DFT (r2SCAN) run on AlCo2Y2 (Immm), (013) surface finished: surface energy γ = 1.36 J m⁻²
PET-OMAD-S (machine-learned potential) run on LiSe2Tl (I-42d), (110) surface, 4.2 Å thick film finished: surface energy γ = 0.26 J m⁻²
DFT (r2SCAN) run on Ir7Mo (Fm-3m), (331) surface finished: surface energy γ = 2.99 J m⁻²
TM run on Sn2Ge3S2Se3 (Cm), (010) surface, 4.0 Å film (remark: doubtful: it includes the strain energy of another functional's geometry) finished: surface energy γ = 0.21 J m⁻²
r2SCAN+rVV10 run on Bi3Sc4Te (Cmmm), (110) surface, terminated by a half-occupied layer of BiTe, with 2 Sc beneath finished: surface energy γ = 1.21 J m⁻²
HISS run on MgSO4 (I41/amd), (110) surface, 9.3 Å film (remark: doubtful: it includes the strain energy of another functional's geometry) finished: surface energy γ = 0.45 J m⁻²
DFT (r2SCAN) run on Ta7W5 (P4/mmm), (106) surface finished: surface energy γ = 2.97 J m⁻²
DFT (r2SCAN) run on fluorite-type Al2Pt, (110) surface, Al2Pt-terminated, with Al2Pt beneath finished: surface energy γ = 1.50 J m⁻²
DFT (r2SCAN) run on Ge5Pd3Pr2 (Ibam), (010) surface finished: surface energy γ = 1.12 J m⁻²
DFT (r2SCAN) run on In8IrO8 (Fm-3m), (111) surface, terminated by 3 O, with 4 In beneath finished: surface energy γ = 0.60 J m⁻²
r2SCAN+rVV10 run on Se4Sn3 (C2/m), (100) surface, terminated by a half-occupied layer of Sn, with 2 Se beneath finished: surface energy γ = 0.29 J m⁻²
hybrid DFT (HSE06) run on BaIrNiZn (R3m), (11-20) surface, 8.5 Å thick film (remark: doubtful: it includes the strain energy of another functional's geometry) finished: surface energy γ = 1.09 J m⁻²